First-principles data

According to r2SCAN+rVV10, K$_2$CdPuS$_4$ [P2/m, #10] has a VB effective density of states at room temperature of 5.3e+19 per cm³, an energy separation to the next valence band of the same spin of 0.18 eV and a ΔE to VB top of opposite spin of 0.38 eV. According to r2SCAN with HSE06 band edges, the point defect $\mathrm{F_{O}}$ in AlWO$_4$ [C2/m, #12] (Wyckoff 8j, x = 0.15, y = 0.25, z = 0.3) (remark: further charges may be stable) has a ZPL energy for hole capture by the 0 charge state of 1.59 eV, a relaxation energy for hole capture in charge state 0 of 0.65 eV, a ⟨ħω⟩ (h⁺ capture, initial q = 0) of 84 meV, a HR factor S, lower limit (h⁺ capture, charge state 0) of 7.8, a classical nonradiative hole-trapping barrier (defect charge 0 before capture) of 0.34 eV and a photoluminescence peak energy for radiative recombination of a valence-band hole with the defect in charge state 0 of 0.94 eV.